DFT results

| Crystal | Space group | Functional | Remark | Result |
|---|---|---|---|---|
| orthorhombic As3S4Cl | Pmn21 | r²SCAN | - | unit cell volume (16 atoms) 454.4 Å³ |
| CsAg2VO4 | I-42m | r²SCAN | - | volume of the conventional unit cell 267.0 Å³; number of atoms in the cell 16 |
| Mg4Ta2O9 | P63/m | SevenNet-l3i5 (machine-learned potential) | - | unit cell volume 343.7 Å³; number of atoms in the cell 30 |
| monoclinic Lu7Cr5O18 | P21/c | r²SCAN+U | - | unit cell volume (60 atoms) 661.8 Å³ |
| GaPO4 | C2221 | SCAN | - | volume of the unit cell (24 atoms) 329.8 Å³ |
| GdCuPb | P63/mmc | r²SCAN | - | volume of the conventional unit cell 138.1 Å³; number of atoms in the cell 6 |
| monoclinic V8Mo3 | C2/m | r²SCAN | - | unit-cell volume 304.6 Å³; number of atoms in the cell 22 |
| tetragonal SrZn2InGa | I4mm | GGA-PBEsol | - | unit cell volume (Z = 2) 215.1 Å³ |
| Sn2Se3 | C2/m | rVV10 | - | cell volume (10 atoms) 271.6 Å³ |
| triclinic KHg | P-1 | r²SCAN | - | cell volume V 299.3 Å³; number of atoms in the cell 8 |
| orthorhombic GaN | Cmc21 | LDA | - | conventional cell volume (Z = 4) 92.04 Å³; volume per atom 11.50 Å³ |
| tetragonal TaNi4 | I4/m | r²SCAN-L | - | conventional cell volume 119.4 Å³; number of formula units Z 2 |
| pyrochlore Y2V2O7 | - | r²SCAN | - | volume of the conventional unit cell 998.8 Å³; number of formula units Z 8 |
| orthorhombic NaFe6Ge6 | Immm | r²SCAN | - | conventional cell volume 361.4 Å³; number of formula units Z 2; volume per atom 13.90 Å³ |
| tetragonal Ti2Ga3 | P4/m | GGA-PBEsol | - | unit cell volume 151.9 Å³; number of atoms in the cell 10 |
| cubic Ta2VIr | Fm-3m | r²SCAN | - | conventional cell volume (16 atoms) 250.9 Å³ |
| cubic Ba2ZrMnO6 | Fm-3m | PET-OMat-S (machine-learned potential) | not the ground state | volume of the unit cell 545.1 Å³; number of atoms in the cell 40; volume per atom 13.63 Å³ |
| monoclinic BaSr2Ag3O6 | C2/m | HSE | - | unit cell volume (24 atoms) 372.0 Å³ |
| tetragonal In2GaPSb2 | I-4m2 | revTPSS | - | cell volume 357.1 Å³; number of formula units Z 2 |
| tetragonal Ba3In2Zn | P4/mmm | r²SCAN+D4 | - | unit cell volume 220.0 Å³; number of atoms in the cell 6 |
| Hf2ZrTa3Mn6 | Cmmm | SevenNet-l3i5 (machine-learned potential) | - | volume of the unit cell 368.8 Å³; number of atoms in the cell 24; volume per atom 15.37 Å³ |
| tetragonal LaTiGe | P4/nmm | r²SCAN | - | volume of the unit cell (6 atoms) 143.1 Å³; volume per atom 23.85 Å³ |
| monoclinic Ca8Rh2Pt | Cm | r²SCAN | - | unit cell volume 646.6 Å³; number of atoms in the cell 22; volume per atom 29.39 Å³ |
| AuPd3In2 | Amm2 | HSE | - | volume of the conventional unit cell 204.6 Å³; number of atoms in the cell 12; volume per atom 17.05 Å³ |